DFT results

| Formula | Space group | Theory | Remark | Result |
|---|---|---|---|---|
| rhombohedral Ra2PbThO6 | R-3 | r²SCAN | - | convex hull distance ΔE_hull 8 meV atom⁻¹; atomisation energy per atom 5.61 eV per atom; calculated density 9.32 g/cc; DFT+SOC formation energy -2.711 eV per atom |
| MgTiPdIn | P4mm | r²SCAN | metallic, and in good metals electrons carry most of the heat | Pugh ratio (K/G) 2.16; longitudinal acoustic velocity 4.56 km/s; shear-wave speed cs 2.44 km/s; mean sound velocity vm 2.73 km/s; Debye temp. 309 K; minimum lattice thermal conductivity κ_min 0.76 W/(m K) |